Simulation summary

DFT-r2SCAN gives rhombohedral Re₃W₃V₂Zr₄ (R3̄m, rhombohedral) a unit-cell volume (hexagonal axes) of 631.8 Å³ and a number of atoms in the cell of 36.
TPSS gives rhombohedral ZrAl₂PbO₆ (R32, rhombohedral) a volume of the conventional unit cell (hexagonal axes) of 314.7 Å³, a number of atoms in the cell of 30 and a volume per atom of 10.49 Å³.
DFT-r2SCAN predicts that rhombohedral Ga₉Cu₃₇Si₆ (R3m, rhombohedral) has a volume of the conventional unit cell (hexagonal axes) of 1895 Å³ and a number of formula units Z of 3.
MACE-MPA-0 (machine-learned potential) predicts that cubic rhodium dioxide (Fm3̄m, cubic) has a cell volume of 115.4 Å³, a number of atoms in the cell of 12 and a volume per atom of 9.615 Å³.
r2SCAN+rVV10 predicts that monoclinic Bi₆ThCe₂Ba₃ (C2/m, monoclinic) has a unit-cell volume of 935.5 Å³ and a number of atoms in the cell of 24.
DFT-r2SCAN gives orthorhombic NpTl₂F₆ (Cmcm, orthorhombic) a unit-cell volume of 626.8 Å³ and a number of formula units Z of 4.
DFT-PBEsol predicts that hexagonal copper (P6/mmm, hexagonal) has a unit-cell volume (3 atoms) of 34.67 Å³.
PBE0 gives CsLiGeF6 (P312) a volume of the unit cell of 153.4 Å³ and a number of formula units Z of 1.
DFT-PBE predicts that rhombohedral MgGaAlSe₄ (R3m, rhombohedral) has a conventional cell volume (hexagonal axes) of 518.3 Å³, a number of formula units Z of 3 and a volume per atom of 24.68 Å³.
DFT-r2SCAN predicts that rocksalt magnesium sulfide (Fm3̄m, cubic) has a cell volume (8 atoms) of 140.9 Å³ and a volume per atom of 17.61 Å³.
MACE-MPA-0 (machine-learned potential) gives ordered Hf₀.₅Zr₀.₅O₂ (Pc, monoclinic) a cell volume V (12 atoms) of 138.5 Å³.
DFT-PBE predicts that rhombohedral ordered Sc₀.₅Ga₀.₅N (R3̄m, rhombohedral) has a cell volume V (hexagonal axes) of 256.0 Å³ and a number of atoms in the cell of 24.
DFT-PBE predicts that NiFe (R-3m) has a cell volume V (hexagonal axes) of 67.95 Å³ and a number of formula units Z of 3.
r2SCAN+rVV10 predicts that orthorhombic CuYBaTe₃ (Cmcm, orthorhombic) has a conventional cell volume of 740.6 Å³ and a number of atoms in the cell of 24.
DFT-PBE predicts that half-Heusler MgLiSb (F4̄3m, cubic) has a unit cell volume of 295.9 Å³ and a number of formula units Z of 4.
r2SCAN+U predicts that orthorhombic lithium iron(III) oxide (Pnma, orthorhombic) has a unit cell volume of 143.5 Å³ and a number of atoms in the cell of 16.
DFT-r2SCAN gives tetragonal MgNaK₂H₅ (P4/nmm, tetragonal) a cell volume V (Z = 2) of 295.4 Å³.
r2SCAN+U gives Li2FeSbO6 (R3) a unit-cell volume (hexagonal axes, Z = 3) of 309.9 Å³.
DFT-r2SCAN predicts that hexagonal Sn₂AlSc₆ (P6̄2m, hexagonal) has a volume of the conventional unit cell (9 atoms) of 211.5 Å³ and a volume per atom of 23.50 Å³.
DFT-r2SCAN predicts that orthorhombic ZrHfGe₄ (Amm2, orthorhombic) has a unit cell volume of 216.2 Å³ and a number of formula units Z of 2.
revPBE0 gives SrB2S4 (Cccm) a cell volume V (Z = 4) of 564.1 Å³.
DFT-PBEsol gives tetragonal Mo₂TaHf (P4/mmm, tetragonal) a unit cell volume of 67.86 Å³ and a number of formula units Z of 1.
PBE+D3(BJ) predicts that rhombohedral antimony telluride (R3̄m, rhombohedral) has a volume of the unit cell (hexagonal axes, Z = 3) of 471.3 Å³.
r2SCAN+U+rVV10 gives monoclinic VCa₂Cl₆ (C2/m, monoclinic) a volume of the unit cell of 457.7 Å³ and a number of atoms in the cell of 18.